Simulation summary

V2Rh3Pd (Cmmm) / DFT-r2SCAN / g(E$_{F}$) 0.68 per eV per atom
GaY$_{6}$Zn$_{5}$ (Cmmm, No. 65) / DFT-r2SCAN / g(E$_{F}$) 0.86 per eV per atom
Cr$_{6}$FeRh$_{5}$ (Immm, No. 71) / DFT-r2SCAN / g(E$_{F}$) 0.94 per eV per atom
I$_{3}$RuY$_{3}$ (P2$_{1}$/m, No. 11) / r2SCAN+rVV10 / g(E$_{F}$) 0.28 per eV per atom
Ni2AlSi3 (C2221) / DFT-r2SCAN / g(E$_{F}$) 0.16 per eV per atom
Sc4Ru2In5 (P2/m) / DFT-r2SCAN / g(E$_{F}$) 0.62 per eV per atom
Cu$_{10}$Ge$_{3}$ (P6$_{3}$, No. 173) / DFT-r2SCAN / g(E$_{F}$) 0.21 per eV per atom
CLaPRu$_{2}$ (Cmcm, No. 63) / DFT-r2SCAN / g(E$_{F}$) 0.33 per eV per atom
N$_{4}$NbScTi$_{2}$ (P2/m, No. 10) / DFT-r2SCAN / g(E$_{F}$) 0.38 per eV per atom
Fe$_{4}$GaY (F$\bar{4}$3m, No. 216) / DFT-r2SCAN / g(E$_{F}$) 0.67 per eV per atom
Ni$_{2}$PTe$_{2}$ (P6$_{3}$/mmc, No. 194) / r2SCAN+rVV10 / g(E$_{F}$) 0.50 per eV per atom
C$_{2}$NTi$_{6}$ (P4$_{2}$/mnm, No. 136) / DFT-r2SCAN / g(E$_{F}$) 0.57 per eV per atom
AuBiSr (P6$_{3}$/mmc, No. 194) / r2SCAN+rVV10 / g(E$_{F}$) 0.036 per eV per atom
In$_{3}$La$_{3}$RhSi$_{2}$ (P$\bar{6}$2m, No. 189) / DFT-r2SCAN / g(E$_{F}$) 0.28 per eV per atom
Pd$_{4}$Si$_{4}$Y$_{3}$ (Immm, No. 71) / DFT-r2SCAN / g(E$_{F}$) 0.56 per eV per atom
Au$_{6}$CaPd$_{5}$ (Cmmm, No. 65) / DFT-r2SCAN / g(E$_{F}$) 0.35 per eV per atom
CuN$_{4}$Ti$_{6}$ (Cmcm, No. 63) / DFT-r2SCAN / g(E$_{F}$) 0.44 per eV per atom
Mo$_{2}$V (Cmcm, No. 63) / DFT-r2SCAN / g(E$_{F}$) 0.47 per eV per atom
Ga$_{3}$La$_{2}$Ni$_{4}$Pd (P$\bar{4}$m2, No. 115) / DFT-r2SCAN / g(E$_{F}$) 0.67 per eV per atom
Ag$_{2}$SbSeTe$_{2}$ (Cmc2$_{1}$, No. 36) / r2SCAN+rVV10 / g(E$_{F}$) 0.60 per eV per atom
PdSc$_{4}$Zn$_{3}$ (P4/mmm, No. 123) / DFT-r2SCAN / g(E$_{F}$) 0.70 per eV per atom
AlNi$_{9}$Sb$_{2}$ (P4/mmm, No. 123) / DFT-r2SCAN / g(E$_{F}$) 0.37 per eV per atom
ScZr12In3 (P4/mmm) / DFT-r2SCAN / g(E$_{F}$) 0.98 per eV per atom